Simulation summary

A-site-ordered perovskite PrCu3Fe4O12, calculated at 600 K by r2SCAN+U → lattice thermal conductivity without isotope scattering 5.7 W/(m K), heat capacity at constant volume (Cv) 3.78 MJ/(m³ K), anharmonic phonon linewidth as a percentage of phonon frequency (weighted by heat capacity) 3.2, third-order force as a percentage of the second-order force for classical thermal displacements 20
Ho3Ga5O12 garnet, calculated at 600 K by r2SCAN → lattice thermal conductivity without isotope scattering 3.6 W/(m K), heat capacity at constant volume (Cv) 3.35 MJ/(m³ K), anharmonic phonon linewidth as a percentage of phonon frequency (weighted by heat capacity) 4.2, third-order force as a percentage of the second-order force for classical thermal displacements 21